Computed values

r2SCAN+U gives the (11-22) surface of trigonal CsFe3(SeO3)2F6 [P-3m1, no. 164] (O termination above half a layer of F, O, half a layer of Se, Fe, half a layer of F, F, O, O, CsFe and O) an outward shift δz of outer O atoms with respect to mid-slab of -0.24 Å.
r2SCAN meta-GGA predicts that the (0001) surface of rhombohedral Zr5C4N [R-3m, no. 166] (half a layer of N termination above Zr) has an outward shift δz of outer N atoms with respect to mid-slab of -0.36 Å.
r2SCAN meta-GGA predicts that the (001) surface of monoclinic InGa2AlO6 [C2/c, no. 15] (O termination above 2 O) has an outward shift δz of outer O atoms with respect to mid-slab of 0.06 Å.
r2SCAN meta-GGA predicts that the (123) surface of Y3Ag3Ga8 [Immm] (ending in Ga over Ga and YAgGa) has an outward shift δz of outer Ga atoms with respect to mid-slab of 0.02 Å.
r2SCAN meta-GGA predicts that the (001) surface of tetragonal Ti2MoSn [P4/mmm, no. 123] (half a layer of Sn termination above Ti) has an outward shift δz of outer Sn atoms with respect to mid-slab of -0.09 Å.
r2SCAN meta-GGA predicts that the (110) surface of orthorhombic CoPd2Te2 [Ibam, no. 72] (Pd termination above Te) has an outward shift δz of outer Pd atoms with respect to mid-slab of -0.23 Å.
r2SCAN meta-GGA gives the (110) surface of double perovskite Ba2MgWO6 [Fm-3m, no. 225] (2 O termination above Ba2MgWO2) an outward shift δz of outer O atoms with respect to mid-slab of -0.09 Å.
r2SCAN meta-GGA gives the (001) surface of AgCuS [Pnma] (ending in S over Ag) an outward shift δz of outer S atoms with respect to mid-slab of 0.10 Å.
r2SCAN+rVV10 gives the (001) surface of orthorhombic BiAsSe [Pnma, no. 62] (Se termination above Bi and As) an outward shift δz of outer Se atoms with respect to mid-slab of 0.03 Å.
r2SCAN+rVV10 gives the (010) surface of orthorhombic In3Se2 [Fdd2, no. 43] (In termination above Se) an outward shift δz of outer In atoms with respect to mid-slab of -0.99 Å.
r2SCAN+U predicts that the (100) surface of orthorhombic CoSn2O5 [Cmcm, no. 63] (CoSn2O5 termination above CoSn2O5) has an outward shift δz of outer Co atoms with respect to mid-slab of -0.12 Å and an outward shift δz of outer Sn atoms with respect to mid-slab of -0.07 Å.
r2SCAN meta-GGA predicts that the (103) surface of NdOCl [P4/nmm] (ending in Cl over NdO) has an outward shift δz of outer Cl atoms with respect to mid-slab of 0.21 Å.
r2SCAN meta-GGA predicts that the (10-10) surface of hexagonal Y4GeN3 [P6_3/mmc, no. 194] (Y2GeN2 termination above Y4N2) has an outward shift δz of outer Y atoms with respect to mid-slab of -0.17 Å, an outward shift δz of outer Ge atoms with respect to mid-slab of -1.08 Å and an outward shift δz of outer N atoms with respect to mid-slab of -0.46 Å.
r2SCAN meta-GGA gives the (010) surface of V4W4Mo3 [C2/m] (ending in V4W4Mo3 over V4W4Mo3) an outward shift δz of outer Mo atoms with respect to mid-slab of -0.07 Å, an outward shift δz of outer V atoms with respect to mid-slab of -0.07 Å and an outward shift δz of outer W atoms with respect to mid-slab of -0.05 Å.
r2SCAN meta-GGA predicts that the (100) surface of monoclinic Sc6CP2Se3 [C2/m, no. 12] (ScPSe termination above Sc) has an outward shift δz of outer P atoms with respect to mid-slab of 0.07 Å, an outward shift δz of outer Sc atoms with respect to mid-slab of -0.16 Å and an outward shift δz of outer Se atoms with respect to mid-slab of 0.13 Å.
r2SCAN meta-GGA predicts that the (110) surface of orthorhombic Mn3Ta2S8 [Pbam, no. 55] (Mn termination above S, S and Ta) has an outward shift δz of outer Mn atoms with respect to mid-slab of -0.07 Å.
r2SCAN meta-GGA predicts that the (112) surface of tetragonal UPtGa5 [P4/mmm, no. 123] (2 Ga termination above UPtGa) has an outward shift δz of outer Ga atoms with respect to mid-slab of 0.09 Å.
r2SCAN+rVV10 predicts that the (110) surface of cubic Sr3LaP3 [P2_13, no. 198] (P termination above SrLaP2) has an outward shift δz of outer P atoms with respect to mid-slab of -0.24 Å.
r2SCAN meta-GGA gives the (010) surface of MnNi5 [Cmmm] (ending in 2 Ni over MnNi) an outward shift δz of outer Ni atoms with respect to mid-slab of -0.05 Å.
r2SCAN meta-GGA gives the (10-11) surface of rhombohedral GeP3 [R-3m, no. 166] (GeP termination above 2 P) an outward shift δz of outer Ge atoms with respect to mid-slab of -0.40 Å and an outward shift δz of outer P atoms with respect to mid-slab of -0.22 Å.
r2SCAN meta-GGA gives the (100) surface of orthorhombic Ca3Ni2O7 [Cmc2_1, no. 36] (O termination above Ca) an outward shift δz of outer O atoms with respect to mid-slab of 0.01 Å.
r2SCAN meta-GGA gives the (100) surface of K2MoO3S [C2/m] (ending in K over O) an outward shift δz of outer K atoms with respect to mid-slab of -0.22 Å.
r2SCAN meta-GGA gives the (110) surface of CrB-type YCo (Y termination above Co) an outward shift δz of outer Y atoms with respect to mid-slab of -0.19 Å.
r2SCAN meta-GGA predicts that the (10-2) surface of Gd(SO4)(OH) [P21/c] (ending in O over O and H) has an outward shift δz of outer O atoms with respect to mid-slab of -0.32 Å.